Calculated properties

crystal, space group, functional, result
Al1 Ge1 Li1 O6 Si1, P2, rigid-ion Morse (force field), cell volume (10 atoms) 139.2 Å³
ordered CaSe0.25Te0.75, Cmmm, DFT (PBEsol), cell volume (16 atoms) 474.5 Å³
Co4 Ge1 Ru4 Si3, Pm, PET-OMat-S (machine-learned potential), cell volume (12 atoms) 147.1 Å³; volume per atom 12.26 Å³
Mg1 S4 Si1 Sr1, I-4, HSEsol, cell volume (14 atoms) 320.0 Å³
C1 Ge5 Si6, P31m, HSE06 hybrid DFT, cell volume (12 atoms) 227.7 Å³
Co15 Fe2 Y2, R-3m, r2SCAN meta-GGA, "cell volume (hexagonal axes, 57 atoms) 723.9 Å³; volume per atom 12.70 Å³"
Cs2InSbI6, Fm-3m, r2SCAN meta-GGA, cell volume (Z = 4) 1915 Å³
Sb3AlNAs3, Cm, SOGGA, cell volume 373.4 Å³; number of formula units Z 2
Ba4 Li1 O12 Ta3, P63mc, HSEsol, cell volume (Z = 2) 540.8 Å³
Hg6 K2 Sn1, P-3m1, r²SCAN+rVV10, cell volume 250.7 Å³; number of formula units Z 1
Hg1 In2 Te4, Fmm2, PET-OMat-S (machine-learned potential), cell volume (28 atoms) 1040 Å³
Cl1 F3 Fr1, I4/mmm, r2SCAN meta-GGA, cell volume 428.4 Å³; number of atoms in the cell 20
trizinc diarsenide, P42/nmc, BEEF-vdW, cell volume (Z = 8) 874.0 Å³
Au1 Ge1 Sb1, P213, BEEF-vdW, cell volume (Z = 4) 285.7 Å³
C2 Hf1 Sc1, P63/mmc, DFT (PBEsol), cell volume (Z = 2) 98.52 Å³; volume per atom 12.31 Å³
C1 Hf2 N1 Nb2, P3m1, r2SCAN meta-GGA, cell volume 88.62 Å³; number of formula units Z 1
CaCo2N2, P-3m1, r2SCAN meta-GGA, cell volume (5 atoms) 55.95 Å³
Ag3 Au3 In2, Pmmm, HSE06 hybrid DFT, cell volume 148.5 Å³; number of formula units Z 1
O21 Pb4 Se6 V2, Fdd2, r2SCAN meta-GGA, cell volume (Z = 8) 4039 Å³
molybdenum dinitride, P6422, r2SCAN meta-GGA, cell volume (9 atoms) 184.7 Å³
B1 scandium monoselenide, -, r²SCAN+rVV10, cell volume (8 atoms) 161.0 Å³
SnSi3, R-3m, DFT-LDA, cell volume (hexagonal axes) 290.1 Å³; number of formula units Z 3; volume per atom 24.17 Å³
As1 Co1 Ge1 Ru1 V2, P21/m, r2SCAN meta-GGA, cell volume (12 atoms) 164.5 Å³; volume per atom 13.71 Å³
Sr5CrN5, C2/m, r2SCAN meta-GGA, cell volume 938.5 Å³; number of formula units Z 4; volume per atom 21.33 Å³